Formula  Symmetry  System  Theory  Remark  Result
Ca7 N2 Sn3  No. 65  -  DFT-r2SCAN  -  enthalpy of formation -1.0 eV atom⁻¹
As4 K1 Rb3 Sr4  No. 107  -  DFT-HSE06  -  calculated E_gap 1.4 eV
Br6 Ca1 Sb1 Tl1  No. 149  -  DFT-PBEsol  without LO-TO splitting  maximum zone-center phonon frequency (no LO-TO splitting) 204 1/cm
Eu1 S3 Zr1  No. 62  -  DFT-r2SCAN  -  Eu-site Vzz -4.08 ×10²¹ V/m²; EFG asymmetry parameter η at the Eu site 0.31; Eu NQCC (absolute value) 89.1 MHz; highest pure quadrupole resonance frequency of europium 26.2 MHz; Zr-site Vzz -4.07 ×10²¹ V/m²; EFG asymmetry parameter η at the Zr site 0.63
niobium tetrafluoride  No. 139  -  r2SCAN+rVV10  -  K0 59 GPa
chalcopyrite copper aluminum sulfide  -  -  the RPA on formation and cohesion (on r2SCAN's orbitals)  -  E_coh (RPA) 4.03 eV atom⁻¹; RPA energy of formation ΔEf -1.042 eV atom⁻¹
Cr1 Ga6 Zn6  No. 12  -  DFT (LDA)  -  DOS near EF (about ±0.4 eV) 0.439 states/eV per atom; spin polarisation of the electronic states near the Fermi level -7.62 %; largest on-site spin moment 2.308 μB
MgPdPtCu  Pmmm  -  DFT-r2SCAN  -  L* 82; CIELAB red-green coordinate a* -2; colour coordinate b* 1; C* 2
Ce1 Cs2 F6  No. 63  -  DFT-HSE06  -  calculated E_gap 4.6 eV
Ag3 Al1 Sc4  No. 166  -  DFT-r2SCAN  -  (ρλ)_max (worst transport axis) 15.9 ×10⁻¹⁶ Ω m²
Ge2 Mo1 Si2 W1(110) slab  No. 123  4.6 Å film  DFT-HSE06  -  calculated E_gap 0.0 eV
As4 Hf1 Ni4 Ti1 Zr1  No. 6  -  DFT-r2SCAN  -  unscreened plasma frequency 0.93 eV; rms band velocity at the Fermi level 1.94 ×10⁵ m/s; product of resistivity and mean free path 118 ×10⁻¹⁶ Ω m²; lowest plasma frequency ωp 0.64 eV; max. plasma freq. 1.14 eV; ρ0λ along the best axis 77.4 ×10⁻¹⁶ Ω m²
Bi1 Ga1 O3(012) slab  No. 54  -  DFT-r2SCAN  -  r2SCAN energy change on adsorption of H2 without dissociation -0.06 eV
Pd1 Se2 Sn1  No. 166  -  DFT-PBEsol  -  C13 71.28 GPa; C33 100.2 GPa; C44 50.16 GPa; orientationally averaged unscreened plasma frequency 6.452 eV; unscreened plasma energy in the basal plane 6.375 eV; ωp ∥ c 6.601 eV
Bi1 H2 Np1 O6  No. 2  -  DFT-r2SCAN  -  Eg (r2SCAN, no SOC) 0.90 eV
Np1 Rb1 Se3 Tl1  No. 11  -  r2SCAN+rVV10  -  magnitude of the Np spin magnetic moment with spin-orbit coupling 2.84 μB